1. Mg₃Y in Pm3̄m: r2SCAN+rVV10 unit cell volume (Z = 1) 100.9 Å³